First-principles data

r2SCAN predicts that Mg₂Pt₅In in Pbam, no. 55 has a N_5d(EF) of Pt in states/(eV·Pt atom) of 0.41, a N_5s(EF) of In in states/(eV·In atom) of 0.039 and a N_5p(EF) of In in states/(eV·In atom) of 0.27. r2SCAN gives Y2PtCu3 in Pmm2 a N_4d(EF) of Y in states/(eV·Y atom) of 0.96, a N_5d(EF) of Pt in states/(eV·Pt atom) of 0.19 and a N_3d(EF) of Cu in states/(eV·Cu atom) of 0.090. r²SCAN+U+rVV10 gives Mn₃Cl₇F in Cm, no. 8 a N_3d(EF) of Mn in states/(eV·Mn atom) of 0.081, a N_3p(EF) of Cl in states/(eV·Cl atom) of 0.062 and a N_2p(EF) of F in states/(eV·F atom) of 0.002. r2SCAN gives FeAl₂ in Fd3̄m, no. 227 a N_3d(EF) of Fe in states/(eV·Fe atom) of 1.37 and a N_3p(EF) of Al in states/(eV·Al atom) of 0.17. r²SCAN+rVV10 predicts that 1T-vanadium(IV) sulfide has a N_3d(EF) of V in states/(eV·V atom) of 0.38 and a N_3p(EF) of S in states/(eV·S atom) of 0.031. r2SCAN predicts that LaIrSi in P2₁/c, no. 14 has a N_5d(EF) of La in states/(eV·La atom) of 0.41, a N_4f(EF) of La in states/(eV·La atom) of 0.060, a N_5d(EF) of Ir in states/(eV·Ir atom) of 0.22 and a N_3p(EF) of Si in states/(eV·Si atom) of 0.21. r2SCAN gives Cr₃NiRh₄ in I4/mmm, no. 139 a N_3d(EF) of Cr in states/(eV·Cr atom) of 0.91, a N_3d(EF) of Ni in states/(eV·Ni atom) of 1.58 and a N_4d(EF) of Rh in states/(eV·Rh atom) of 0.89. r2SCAN gives Mg4PdGa2 in Cmmm a N_4d(EF) of Pd in states/(eV·Pd atom) of 0.17, a N_4s(EF) of Ga in states/(eV·Ga atom) of 0.084 and a N_4p(EF) of Ga in states/(eV·Ga atom) of 0.44.